First-principles data

We ran r2SCAN on TiAl3-type Pt3Ta and found that its wavenumber of the lowest-lying optical phonon at the Brillouin zone centre (negative if imaginary) is 111.3 1/cm.
When Cl4LiY (space group C2/m, no. 12) (uniaxially strained by -1% along [010]) is calculated with PET-OMat-S+D3(BJ) (machine-learned potential), the wavenumber of the lowest-lying optical phonon at the Brillouin zone centre (negative if imaginary) is 74.09 1/cm.